Computed values

According to r2SCAN, NiRhCu<sub>8</sub> (No. 10) has a unit cell volume (10 atoms) of 116.1 Å³.
According to MACE-MPA-0 (machine-learned potential), TaNb2TiCo8 (P3m1) has a unit cell volume (Z = 1) of 152.7 Å³ and a volume per atom of 12.73 Å³.
At the LDA level, Hf<sub>3</sub>Te<sub>4</sub> (No. 12) shows a unit cell volume of 348.0 Å³, a number of atoms in the cell of 14 and a volume per atom of 24.86 Å³.
At the r2SCAN level, MnFeCoAl<sub>2</sub>B<sub>2</sub> (No. 10) shows a unit cell volume of 137.6 Å³ and a number of atoms in the cell of 14.
At the LDA level, SnPtS<sub>2</sub>Se<sub>2</sub> (No. 10) shows a unit cell volume of 126.9 Å³ and a number of formula units Z of 1.
At the PBE level, HfCo<sub>2</sub> (No. 227) (remark: doubtful) shows a unit cell volume (24 atoms) of 327.4 Å³ and a volume per atom of 13.64 Å³.
At the PET-OMAD-S (machine-learned potential) level, ZrW2TiC4 (C2/m) shows a unit cell volume of 171.0 Å³ and a number of atoms in the cell of 16.
At the r²SCAN0 level, baghdadite (Ca<sub>3</sub>ZrSi<sub>2</sub>O<sub>9</sub>) shows a unit cell volume (Z = 4) of 773.4 Å³ and a volume per atom of 12.89 Å³.
At the rigid-ion Morse (force field) level, magnesium orthostannate (Mg<sub>2</sub>SnO<sub>4</sub>) (No. 55) shows a unit cell volume (14 atoms) of 156.3 Å³.
According to PBEsol, Zr<sub>6</sub>CN<sub>5</sub> (No. 12) has a unit cell volume of 287.3 Å³ and a number of atoms in the cell of 24.
At the MACE-MPA-0 (machine-learned potential) level, MgPdGa (No. 62) (remark: doubtful: it relaxed to a cell whose proportions differ from the given one's by over 8%) shows a unit cell volume (Z = 4) of 206.0 Å³.
At the PBEsol level, bcc iron shows a unit cell volume (2 atoms) of 21.66 Å³.